- CoPaTe₂ [#160]: r²SCAN+rVV10 effective density of states for holes at T = 300 K 6.2e+20 cm⁻³, valence-band separation Ev1 − Ev2 within the VBM spin channel 0.51 eV, separation of the valence-band edges of the two spin channels 0.19 eV
- EuPdGe₃ [#107]: r²SCAN largest on-site spin moment (sphere-integrated) 6.82 Bohr magnetons
- Li₂BaSb₂ [#139]: r²SCAN+rVV10 number of electrons in occupied 5p states per Ba atom 6.0, centroid of the occupied Ba 5p PDOS (E_VBM = 0) -14.07 eV, number of electrons in occupied 5s states per Sb atom 1.7, centroid of the occupied Sb 5s PDOS (E_VBM = 0) -9.17 eV, number of electrons in occupied 5p states per Sb atom 4.4, centroid of the occupied Sb 5p PDOS (E_VBM = 0) -2.32 eV
- La₅Rh₂Ga₅ [#12]: r²SCAN color coordinate L* 78, redness (a*) 2, b* value 2, C* 3
- Ca₂RhPt₃ [#166], substitutional Ir impurity at the Pt site, 1-in-12 replacement: r²SCAN+D3(BJ) density of states N(E) averaged over approximately EF ± 0.4 eV 0.436 states/eV per atom
- Nb₂Ni [#12]: SG4 V/N 15 Å3/atom
- L21 ErAu₂In: r²SCAN N(EF) 0.38 per eV per atom
- LuFe₄Ge₂, (100) surface slab, approx. thickness 10 Å, Si instead of the outermost Ge: HSE calculated band gap 0.0 eV
- rhombohedral CsGeCl3 [R3m], on the r2SCAN+rVV10 structure: CAM-B3LYP calculated band gap 5.1 eV
- Y₆ScS₈ [#225]: r²SCAN number of electrons in occupied 4d states per Y atom 2.1, number of electrons in occupied 3d states per Sc atom 1.7, number of electrons in occupied 3p states per S atom 4.7, occupied S 3p band centre relative to EF -5.13 eV
- IrAsS [Pca21]: r²SCAN C11 400 GPa, C12 72.9 GPa, C13 74.3 GPa, C22 403 GPa, C23 73.1 GPa, C33 401 GPa
- Sc6Bi2SbS3 [C2/m], -0.8% uniaxial strain along [010]: GGA-PBEsol density of states N(E) averaged over approximately EF ± 0.4 eV 0.543 states/eV per atom, E_strain 0.431 meV per atom, longitudinal stress in uniaxial tension (+) or compression (−) -0.779 GPa
- NaEr(PO4)F [C2/m]: r²SCAN effective mass of electrons at an angle of 4° to the normal of the (100) plane 0.48 m_e, electron effective mass along b 0.50 m_e, effective mass of electrons at an angle of 4° to the crystallographic c axis 0.54 m_e
- CsYSnI6 [P312]: r²SCAN+rVV10 Vzz(Cs) -0.71 ×10²¹ V/m², ηQ(Cs) 0.00, magnitude of e²qQ/h at the Cs site 0.059 MHz, highest NQR transition frequency for Cs 0.013 MHz, Vzz(Y) -1.02 ×10²¹ V/m², ηQ(Y) 0.00
- CaAgP [#62], calculated at 300 K: r²SCAN median mean free path of heat-carrying phonons 28 nm, median group velocity of heat-carrying phonons 2.3 km/s, median lifetime of heat-carrying phonons 12 ps
- Cu₆Au₅Sb [#71]: r²SCAN calculated Eg (with SOC) 0.00 eV